Calculated properties

Compound, Space group, Method, Theoretical absorption onset relative to the band gap [eV], Absorption threshold for vertical transitions at α = 10 μm⁻¹ [eV], α_dir(589 nm) [per μm], "Ideal solar cell efficiency η (thickness L = 0.5 μm, direct absorption) [%]"
Zr2RuPtSb2, I-42d, r2SCAN shifted to the HSE06 gap, 0.48, 2.31, 0.34, 15.4